DFT results

When C15H14N4O5 in P-1 is calculated with r2SCAN+rVV10, the unit cell volume (76 atoms) is 699.2 Å³ and the volume per atom is 9.200 Å³. We ran PBEsol on VMoMnFeAl in R3m and found that its unit cell volume (hexagonal axes) is 183.9 Å³ and its number of formula units Z is 3. We ran PBEsol on ErTaO4 in I-4m2 and found that its unit cell volume is 173.5 Å³, its number of formula units Z is 2 and its volume per atom is 14.46 Å³. When BeGeN2 in Pmc21 is calculated with r2SCAN+rVV10, the unit cell volume is 73.12 Å³, the number of atoms in the cell is 8 and the volume per atom is 9.140 Å³.